We ran r2SCAN meta-GGA on ZnHgGe2As4 in #82 and found that its total spin moment is 0.00 μB/formula unit.
When CrSrTeF in #129 is calculated with r2SCAN meta-GGA, the net magnetic moment is 0.00 μB/formula unit.
We ran r2SCAN meta-GGA on Ti8Sr7NaN16 in #99 and found that its magnetic moment is 0.00 μB/formula unit.
When Ni2Sr3O5 in #71 is calculated with vdW-DF2 (remark: other calculations of this phase find no net moment), the net moment is 0.90 μB/formula unit.
When Cu6LaO in #63 is calculated with r²SCAN+rVV10, the net magnetic moment is 0.00 μB/formula unit.
We ran r2SCAN meta-GGA on Al7Cu5Pu in #44 and found that its net moment per formula unit is 0.00 μB.
When NiC2N2S2 in C2/m is calculated with r²SCAN+rVV10 (remark: other calculations of this phase find no net moment), the total spin moment per formula unit is 2.00 μB.
When RbSn3VO9 in P-6c2 is calculated with r2SCAN meta-GGA, the net magnetic moment is 0.00 μB/formula unit.
We ran r2SCAN meta-GGA on Pd4CaSb2 in #136 and found that its magnetic moment is 0.00 μB/formula unit.
When BiScYO in #129 is calculated with r²SCAN+rVV10 (remark: the magnetic order is undecided), the net moment is 0.94 μB/formula unit.
When PdSeO3 in P21/m is calculated with vdW-DF-cx, the magnetic moment is 0.00 μB per formula unit.
We ran vdW-DF-cx on Pt3S4 in #166 and found that its net magnetic moment is 0.00 μB per formula unit.
When AlFeBi2O6 in #123 is calculated with LAK (remark: another spin order may be lower), the total magnetic moment per formula unit is 4.78 μB.
We ran PBE+U on Fe4Mn3LuO12 in #71 (remark: another spin order may be lower) and found that its total magnetic moment is 4.0 μB per formula unit.
We ran r2SCAN meta-GGA on Ga2YSi2 in #164 and found that its total magnetic moment is 0.00 μB per formula unit.
We ran r2SCAN meta-GGA on RbSb2Se4 in #2 and found that its total spin moment is 0.00 μB per formula unit.
We ran r2SCAN meta-GGA on W3O12B2 in #1 and found that its total magnetic moment per formula unit is 0.00 μB.
We ran r2SCAN meta-GGA on Mn4WTi5 in #123 and found that its total spin moment is 0.00 μB per formula unit.
We ran r2SCAN meta-GGA on VLiTe2 in #164 and found that its magnetic moment is 2.02 μB/formula unit.
We ran DFT (PBE) on Fe3Co4In in Pmmm (remark: another spin order may be lower) and found that its total magnetic moment is 14.33 μB per formula unit.
We ran HSE06 hybrid DFT on NpB12 in #225 and found that its magnetic moment is 3.13 μB per formula unit.
We ran r2SCAN meta-GGA on GaFeNaF6 in #102 (remark: the magnetic order is undecided) and found that its magnetic moment is 4.00 μB per formula unit.
When Sm2O2Te in #139 is calculated with DFT (PBEsol) (remark: other calculations of this phase find no net moment), the net magnetic moment is 10.05 μB per formula unit.
When Ti5Pb4 in I4/mmm is calculated with r2SCAN meta-GGA (remark: another spin order may be lower), the total magnetic moment is 1.18 μB/formula unit.